Computed values

With MACE-MPA-0 (machine-learned potential), we obtain for Rh₂Cu₃ [R-3m, rhombohedral] a unit cell volume (hexagonal axes, Z = 3) of 208.5 Å³ and a volume per atom of 13.90 Å³.
With SevenNet-l3i5 (machine-learned potential), we obtain for beta1-NiZn [P4/mmm, tetragonal] a unit cell volume (Z = 1) of 24.15 Å³ and a volume per atom of 12.07 Å³.
With DFT-r2SCAN, we obtain for Cs2BaSn6 [P-3m1] a unit cell volume (9 atoms) of 360.7 Å³ and a volume per atom of 40.08 Å³.
With r2SCAN+rVV10, we obtain for Sc₂ZrAs₂Se₂ [C2/m, monoclinic] a unit cell volume (42 atoms) of 966.4 Å³.
With PBE+D3(BJ), we obtain for Al₄TeSeS₂ [P3m1, trigonal] a unit cell volume of 194.0 Å³ and a number of atoms in the cell of 8.
Calculations on Bi3Sb2 [Cm] with r2SCAN+rVV10 yield a unit cell volume of 673.6 Å³ and a number of formula units Z of 4.
Calculations on Ta₂AlWN₂ [P2₁/m, monoclinic] with DFT-r2SCAN yield a unit cell volume (12 atoms) of 148.1 Å³.
With DFT-r2SCAN, we obtain for PbY2ZrO6 [R3] a unit cell volume (hexagonal axes, Z = 3) of 447.3 Å³.